First-principles data

With r²SCAN, we obtain for hexagonal Zr-Ag-Sn compound ZrAgSn (P63mc, #186) a N_4d(EF) of Zr in states/(eV·Zr atom) of 0.78, a N_4d(EF) of Ag in states/(eV·Ag atom) of 0.046, a N_5s(EF) of Sn in states/(eV·Sn atom) of 0.009 and a N_5p(EF) of Sn in states/(eV·Sn atom) of 0.083. Calculations on BaCu4O4 (P4/nbm) with r2SCAN+U yield a N_5d(EF) of Ba in states/(eV·Ba atom) of 0.030, a N_3d(EF) of Cu in states/(eV·Cu atom) of 0.30 and a N_2p(EF) of O in states/(eV·O atom) of 0.38. With r²SCAN, we obtain for orthorhombic Mg-Zr-Zn compound MgZr2Zn2 (Cmmm, #65) a N_4d(EF) of Zr in states/(eV·Zr atom) of 1.36 and a N_3d(EF) of Zn in states/(eV·Zn atom) of 0.027. Calculations on hexagonal niobium cobalt germanide (Nb2Co3Ge) (P63/mmc, #194) with r²SCAN yield a N_4d(EF) of Nb in states/(eV·Nb atom) of 0.73, a N_3d(EF) of Co in states/(eV·Co atom) of 0.61, a N_4s(EF) of Ge in states/(eV·Ge atom) of 0.009 and a N_4p(EF) of Ge in states/(eV·Ge atom) of 0.13. Calculations on tetragonal strontium copper antimonide (SrCuSb) (I41md, #109) with r2SCAN+rVV10 yield a N_4d(EF) of Sr in states/(eV·Sr atom) of 0.22, a N_3d(EF) of Cu in states/(eV·Cu atom) of 0.042, a N_5s(EF) of Sb in states/(eV·Sb atom) of 0.001 and a N_5p(EF) of Sb in states/(eV·Sb atom) of 0.15. Calculations on orthorhombic palladium gold oxide (Pd3AuO6) (Cmmm, #65) with r²SCAN yield a N_4d(EF) of Pd in states/(eV·Pd atom) of 0.23, a N_5d(EF) of Au in states/(eV·Au atom) of 0.54 and a N_2p(EF) of O in states/(eV·O atom) of 0.16. With r²SCAN, we obtain for tetragonal Ta-Ni compound Ta3Ni4 (I4/mmm, #139) a N_5d(EF) of Ta in states/(eV·Ta atom) of 0.47 and a N_3d(EF) of Ni in states/(eV·Ni atom) of 0.28. With r²SCAN, we obtain for MgIrGe (Pnma) a N_5d(EF) of Ir in states/(eV·Ir atom) of 0.46, a N_4s(EF) of Ge in states/(eV·Ge atom) of 0.043 and a N_4p(EF) of Ge in states/(eV·Ge atom) of 0.39. With r²SCAN, we obtain for monoclinic Hf-Pd-Pt compound Hf4Pd3Pt (Pm, #6) a N_5d(EF) of Hf in states/(eV·Hf atom) of 0.87, a N_4d(EF) of Pd in states/(eV·Pd atom) of 0.12 and a N_5d(EF) of Pt in states/(eV·Pt atom) of 0.11. Calculations on trigonal HfTi3As2P2 (P3m1, #156) with r²SCAN yield a N_5d(EF) of Hf in states/(eV·Hf atom) of 0.40, a N_3d(EF) of Ti in states/(eV·Ti atom) of 0.70, a N_4s(EF) of As in states/(eV·As atom) of 0.005, a N_4p(EF) of As in states/(eV·As atom) of 0.041 and a N_3p(EF) of P in states/(eV·P atom) of 0.028. With r²SCAN, we obtain for LaNi2GaSb (P4/nmm) a N_5d(EF) of La in states/(eV·La atom) of 0.65, a N_4f(EF) of La in states/(eV·La atom) of 0.076, a N_3d(EF) of Ni in states/(eV·Ni atom) of 0.53, a N_4s(EF) of Ga in states/(eV·Ga atom) of 0.028, a N_4p(EF) of Ga in states/(eV·Ga atom) of 0.43 and a N_5s(EF) of Sb in states/(eV·Sb atom) of 0.023. Calculations on orthorhombic Ni-Pt compound Ni2Pt (Pnma, #62) with r²SCAN yield a N_3d(EF) of Ni in states/(eV·Ni atom) of 1.33 and a N_5d(EF) of Pt in states/(eV·Pt atom) of 0.48. With r²SCAN, we obtain for orthorhombic Ti-Ta-Pt compound TiTaPt2 (Cmmm, #65) a N_3d(EF) of Ti in states/(eV·Ti atom) of 0.63, a N_5d(EF) of Ta in states/(eV·Ta atom) of 0.69 and a N_5d(EF) of Pt in states/(eV·Pt atom) of 0.24. Calculations on Ti8AgZn3 (P4/mmm) with r²SCAN yield a N_3d(EF) of Ti in states/(eV·Ti atom) of 0.92, a N_4d(EF) of Ag in states/(eV·Ag atom) of 0.044 and a N_3d(EF) of Zn in states/(eV·Zn atom) of 0.018. Calculations on KCd2Zn2P3 (R-3m) with r²SCAN yield a N_4d(EF) of Cd in states/(eV·Cd atom) of 0.003, a N_3d(EF) of Zn in states/(eV·Zn atom) of 0.001 and a N_3p(EF) of P in states/(eV·P atom) of 0.033. Calculations on tetragonal barium europium rhenium oxide (Ba2EuReO6) (I4/m, #87) with r²SCAN yield a N_5d(EF) of Ba in states/(eV·Ba atom) of 0.076, a N_5d(EF) of Eu in states/(eV·Eu atom) of 0.10, a N_4f(EF) of Eu in states/(eV·Eu atom) of 1.83, a N_5d(EF) of Re in states/(eV·Re atom) of 1.54 and a N_2p(EF) of O in states/(eV·O atom) of 0.18. Calculations on orthorhombic Mg-Au compound Mg5Au2 (Ibam, #72) with r²SCAN yield a N_5d(EF) of Au in states/(eV·Au atom) of 0.038. Calculations on monoclinic Ag-Ga-Al compound Ag3GaAl2 (P21/m, #11) with r²SCAN yield a N_4d(EF) of Ag in states/(eV·Ag atom) of 0.051, a N_4s(EF) of Ga in states/(eV·Ga atom) of 0.14, a N_4p(EF) of Ga in states/(eV·Ga atom) of 0.24 and a N_3p(EF) of Al in states/(eV·Al atom) of 0.26. Calculations on tetragonal Y-Ag-Au compound YAgAu (P4/nmm, #129) with r²SCAN yield a N_4d(EF) of Y in states/(eV·Y atom) of 0.54, a N_4d(EF) of Ag in states/(eV·Ag atom) of 0.019 and a N_5d(EF) of Au in states/(eV·Au atom) of 0.032. Calculations on Ir2Cu3Zn4 (C2/m) with r²SCAN yield a N_5d(EF) of Ir in states/(eV·Ir atom) of 0.56, a N_3d(EF) of Cu in states/(eV·Cu atom) of 0.11 and a N_3d(EF) of Zn in states/(eV·Zn atom) of 0.013. Calculations on tetragonal V-Ni-Pt compound V4NiPt5 (P4/mmm, #123) with r²SCAN yield a N_3d(EF) of V in states/(eV·V atom) of 1.03, a N_3d(EF) of Ni in states/(eV·Ni atom) of 1.36 and a N_5d(EF) of Pt in states/(eV·Pt atom) of 0.28. With r²SCAN, we obtain for tetragonal barium lanthanum germanide (BaLaGe) (P4/nmm, #129) a N_5d(EF) of Ba in states/(eV·Ba atom) of 0.24, a N_5d(EF) of La in states/(eV·La atom) of 0.57, a N_4f(EF) of La in states/(eV·La atom) of 0.055, a N_4s(EF) of Ge in states/(eV·Ge atom) of 0.014 and a N_4p(EF) of Ge in states/(eV·Ge atom) of 0.18. With r²SCAN, we obtain for orthorhombic Y-Au-Al compound YAu4Al2 (Pnma, #62) a N_4d(EF) of Y in states/(eV·Y atom) of 0.81, a N_5d(EF) of Au in states/(eV·Au atom) of 0.088 and a N_3p(EF) of Al in states/(eV·Al atom) of 0.50. With r²SCAN, we obtain for cubic Cr-Mn-Fe-Ga compound CrMnFeGa (F-43m, #216) a N_3d(EF) of Cr in states/(eV·Cr atom) of 0.47, a N_3d(EF) of Mn in states/(eV·Mn atom) of 0.26, a N_3d(EF) of Fe in states/(eV·Fe atom) of 1.39, a N_4s(EF) of Ga in states/(eV·Ga atom) of 0.025 and a N_4p(EF) of Ga in states/(eV·Ga atom) of 0.15.